When the sodium strontium phosphide NaSrP [P4/nmm, tetragonal] is calculated with PET-OMat-S (machine-learned potential), the G_VRH is 11.45 GPa, the VRH Young's modulus is 29.54 GPa, the C11 is 57.73 GPa, the C12 is 2.34 GPa, the C13 is 12.53 GPa and the C33 is 41.48 GPa.

When ordered Cs₃OCl₀.₅Br₀.₅ [Cmmm, orthorhombic] (keeping the Rb₆O₂ClBr lattice) is calculated with MACE-MPA-0 (machine-learned potential), the G_VRH is 10.36 GPa, the VRH Young's modulus is 28.05 GPa, the VRH Poisson's ratio is 0.353, the isotropic aggregate VP is 3.114 km/s, the polycrystalline transverse sound velocity is 1.483 km/s and the θD from elastic constants is 154.4 K.

When intermetallic FeCoPd₆ [P4/mmm, tetragonal] is calculated with EAM (force field), the G_VRH is 60.35 GPa, the VRH Young's modulus is 164.5 GPa, the C11 is 247.7 GPa, the C12 is 177.0 GPa, the C13 is 177.2 GPa and the C33 is 245.5 GPa.

When the gold rhodium oxide AuRhO₂ [P6₃/mmc, hexagonal] is calculated with r2SCAN meta-GGA, the G_VRH is 50.48 GPa, the VRH Young's modulus is 139.1 GPa, the C11 is 250.0 GPa, the C12 is 120.3 GPa and the C13 is 157.1 GPa.

We ran r2SCAN meta-GGA on In3GaAsPSb2 [Amm2] and found that its G_VRH is 27.71 GPa, its VRH Young's modulus is 70.83 GPa, its ΔH_mix relative to In₃GaAs₂Sb₂ (Amm2) and In₃GaP₂Sb₂ (Amm2) is 11.48 meV atom⁻¹, its VRH Poisson's ratio is 0.278, its Vickers hardness (empirical model) is 4.184 GPa and its isotropic aggregate VP is 4.097 km/s.

When Cs2KMoCl6 [Fm-3m] is calculated with HSE06 hybrid DFT, the G_VRH is 8.42 GPa, the VRH Young's modulus is 21.91 GPa, the C11 is 41.83 GPa, the C12 is 6.56 GPa, the C44 is 4.88 GPa and the largest single-site spin moment (m_max) is 2.535 μ_B.

When intermetallic Sc₄FeCu₃ [Pmmm, orthorhombic] is calculated with MACE-MPA-0 (machine-learned potential), the G_VRH is 44.29 GPa, the VRH Young's modulus is 113.5 GPa, the VRH Poisson's ratio is 0.281, the isotropic aggregate VP is 5.256 km/s, the polycrystalline transverse sound velocity is 2.899 km/s and the θD from elastic constants is 375.6 K.

We ran PET-OMat-S (machine-learned potential) on Ru2MoNiAl4 [P4mm] and found that its G_VRH is 80.60 GPa, its VRH Young's modulus is 209.7 GPa, its C11 is 242.1 GPa, its C12 is 153.4 GPa, its C13 is 133.3 GPa and its C33 is 256.8 GPa.

We ran GGA-PBEsol on Rb3LuF6 [C2/m] and found that its G_VRH is 7.23 GPa, its VRH Young's modulus is 20.10 GPa, its VRH Poisson's ratio is 0.390, its isotropic aggregate VP is 3.004 km/s and its polycrystalline transverse sound velocity is 1.276 km/s.

When intermetallic Hf₈VMo [P2/m, monoclinic] (superlattice with 1/1 periodicity) is calculated with MACE-MPA-0 (machine-learned potential), the G_VRH is 35.79 GPa, the VRH Young's modulus is 97.13 GPa, the VRH Poisson's ratio is 0.357, the isotropic aggregate VP is 3.564 km/s, the polycrystalline transverse sound velocity is 1.681 km/s and the θD from elastic constants is 205.3 K.

When MnCo2Se4 [C2/m] is calculated with SevenNet-l3i5 (machine-learned potential), the G_VRH is 37.08 GPa, the VRH Young's modulus is 94.15 GPa, the VRH Poisson's ratio is 0.270, the isotropic aggregate VP is 4.136 km/s, the polycrystalline transverse sound velocity is 2.323 km/s and the θD from elastic constants is 300.1 K.

When the hafnium vanadium carbide HfV₃C₄ [Pm3̄m, cubic] is calculated with PET-MAD-S 1.6 (machine-learned potential), the G_VRH is 152.2 GPa, the VRH Young's modulus is 377.5 GPa, the highest zone-center phonon frequency of the computed cell is 785.7 cm-1, the ΔH_mix relative to HfC (Fm3̄m) and VC (Fm3̄m) is 119.8 meV atom⁻¹, the VRH Poisson's ratio is 0.240 and the isotropic aggregate VP is 7.491 km/s.

When the copper tin tungsten selenide Cu₆SnWSe₈ [F4̄3m, cubic] is calculated with PET-MAD-S 1.6 (machine-learned potential), the G_VRH is 20.60 GPa, the VRH Young's modulus is 54.55 GPa, the C11 is 70.39 GPa, the C12 is 42.42 GPa, the C44 is 26.70 GPa and the VRH Poisson's ratio is 0.324.

We ran PET-OMat-S (machine-learned potential) on Hf3VO8 [Pm] (remark: doubtful) and found that its G_VRH is 21.24 GPa, its VRH Young's modulus is 60.16 GPa, its VRH Poisson's ratio is 0.416, its isotropic aggregate VP is 5.445 km/s, its polycrystalline transverse sound velocity is 2.062 km/s and its θD from elastic constants is 257.5 K.

We ran MACE-MPA-0 (machine-learned potential) on the zirconium chromium nitride Zr₄CrN₅ [R3̄m, rhombohedral] and found that its G_VRH is 117.8 GPa, its VRH Young's modulus is 301.7 GPa, its C11 is 397.1 GPa, its C12 is 156.0 GPa, its C13 is 156.0 GPa and its C33 is 339.7 GPa.

We ran PET-MAD-S 1.6 (machine-learned potential) on intermetallic MgYCu [P6̄2m, hexagonal] and found that its G_VRH is 24.06 GPa, its VRH Young's modulus is 63.12 GPa, its C11 is 83.67 GPa, its C12 is 35.98 GPa, its C13 is 49.25 GPa and its C33 is 66.94 GPa.

We ran CHGNet 0.3.0 (machine-learned potential) on InCrFCl₂ [P4/mmm, tetragonal] and found that its G_VRH is 8.95 GPa, its VRH Young's modulus is 24.61 GPa, its C11 is 34.71 GPa, its C12 is 24.37 GPa, its C13 is 23.01 GPa and its C33 is 118.5 GPa.

When intermetallic Fe₂Co₅ [Immm, orthorhombic] is calculated with EAM (force field), the G_VRH is 48.29 GPa, the VRH Young's modulus is 131.7 GPa, the VRH Poisson's ratio is 0.363, the isotropic aggregate VP is 5.125 km/s, the polycrystalline transverse sound velocity is 2.373 km/s and the θD from elastic constants is 355.3 K.

We ran PET-OMat-S (machine-learned potential) on TaV3Sn4 [Amm2] and found that its G_VRH is 43.14 GPa, its VRH Young's modulus is 111.8 GPa, its highest zone-center phonon frequency of the computed cell is 246.2 cm-1, its ΔH_mix relative to VSn (I4/mmm) and TaSn (I4/mmm) is 18.46 meV atom⁻¹, its VRH Poisson's ratio is 0.295 and its isotropic aggregate VP is 4.256 km/s.

When the strontium calcium tin oxide SrCaSnO₄ [Pmc2₁, orthorhombic] is calculated with HISS, the G_VRH is 66.86 GPa, the VRH Young's modulus is 171.6 GPa, the highest zone-center phonon frequency of the computed cell is 652.4 cm-1, the ΔH_mix relative to Ca₂SnO₄ (Pbam) and Sr₂SnO₄ (Pbam) is 9.111 meV atom⁻¹, the VRH Poisson's ratio is 0.283 and the isotropic aggregate VP is 6.409 km/s.

When CaMg₂CdTe₃Se [P1, triclinic] is calculated with PET-OMat-S (machine-learned potential), the G_VRH is 14.01 GPa, the VRH Young's modulus is 34.91 GPa, the highest zone-center phonon frequency of the computed cell is 262.2 cm-1, the total energy with respect to the Immm-ordered phase is -4.482 meV atom⁻¹, the VRH Poisson's ratio is 0.246 and the isotropic aggregate VP is 2.971 km/s.

We ran MACE-MPA-0 (machine-learned potential) on intermetallic Mn₂CuIn₃ [P4/mmm, tetragonal] and found that its G_VRH is 22.24 GPa, its VRH Young's modulus is 60.01 GPa, its C11 is 89.59 GPa, its C12 is 56.04 GPa, its C13 is 57.55 GPa and its C33 is 77.15 GPa.

We ran MACE-MPA-0 (machine-learned potential) on the tungsten carbide W₄C₃ [R3̄m, rhombohedral] and found that its G_VRH is 103.5 GPa, its VRH Young's modulus is 279.4 GPa, its C11 is 438.4 GPa, its C12 is 208.7 GPa, its C13 is 261.2 GPa and its C33 is 471.9 GPa.

When intermetallic HfTiAgCu [P4mm, tetragonal] is calculated with PET-OMat-S (machine-learned potential), the G_VRH is 55.92 GPa, the VRH Young's modulus is 144.4 GPa, the C11 is 161.6 GPa, the C12 is 94.01 GPa, the C13 is 91.35 GPa and the C33 is 160.0 GPa.